Calculated properties

According to r²SCAN+rVV10, Tl$_{3}$YS$_{3}$ (P2$_{1}$/m) has a total magnetic moment per atom of 0.00 Bohr magnetons per atom.

At the r²SCAN level, Ba2Ir3O10 (C2/m) shows a total magnetic moment per atom of 0.00 Bohr magnetons per atom.